r2SCAN predicts that Mg2Ir3Sn in Cmmm has a cell volume (12 atoms) of 184.7 Å³.
PET-OMat-S (machine-learned potential) gives gallium scandium nitride (GaScN₂) in P4̄m2 a unit cell volume of 52.92 Å³, a number of formula units Z of 1 and a volume per atom of 13.23 Å³.
r2SCAN predicts that In4GaAlAs6 in Cm has a unit-cell volume (24 atoms) of 635.6 Å³.
PET-OMat-S (machine-learned potential) predicts that Cs₂LiSbI₆ in Amm2 has a cell volume V of 938.1 Å³, a number of formula units Z of 2 and a volume per atom of 46.91 Å³.